DFT results

[BEEF-vdW] orthorhombic KAlS₃ (Cmc2₁): cell volume V (20 atoms) = 535.2 Å³
[DFT (PBEsol)] rhombohedral CaGa₂As₂ (R-3m): cell volume V (hexagonal axes) = 339.4 Å³, number of formula units Z = 3, volume per atom = 22.63 Å³
[rev-vdW-DF2] HfZr2S6 (P-31m): cell volume V (9 atoms) = 200.2 Å³
[DFT (r2SCAN)] hexagonal HfNbCSn (P6₃mc): cell volume V = 131.8 Å³, number of formula units Z = 2, volume per atom = 16.48 Å³
[r²SCAN+rVV10] tetragonal LuBi₂O₄I (P4/mmm): cell volume V (Z = 1) = 142.8 Å³, volume per atom = 17.85 Å³
[DFT (PBE)] rhombohedral MgY₄ScOs₂ (R-3m): cell volume V (hexagonal axes) = 538.2 Å³, number of atoms in the cell = 24
[DFT (r2SCAN)] Ir2TiAl (I4/mmm): cell volume V = 114.5 Å³, number of atoms in the cell = 8, volume per atom = 14.31 Å³
[DFT (r2SCAN)] Ir2MnSi (I4/mmm): cell volume V (8 atoms) = 107.2 Å³
[PET-MAD-S 1.6 (machine-learned potential)] tetragonal MgScZr₂N (P4/mmm): cell volume V (5 atoms) = 91.02 Å³
[DFT (PBE)] S (P3121) (remark: doubtful): cell volume V = 102.1 Å³, number of atoms in the cell = 3
[DFT (r2SCAN)] hexagonal RbCo₂Al₉ (P6/mmm): cell volume V (Z = 1) = 212.8 Å³
[DFT (r2SCAN)] Nb2VC2 (R3m): cell volume V (hexagonal axes) = 181.1 Å³, number of atoms in the cell = 15